Calculations on Ti2SnO6 (space group P-31m, trigonal) with r²SCAN with the gap of HSE06, with independent particles yield a largest principal static electronic refractive index n(0) of 2.31 and a single-oscillator energy E0 of 7.3 eV. With r²SCAN with the gap of HSE06, with independent particles, we obtain for BaY2ZnO5 (space group Pnma) a largest principal static electronic refractive index n(0) of 1.99 and a single-oscillator energy E0 of 10.1 eV.